First-principles data

At the MACE-MPA-0 (machine-learned potential) level, La6N4SeS in C2/m, No. 12 shows a volume of the unit cell of 508.8 Å³ and a number of atoms in the cell of 24.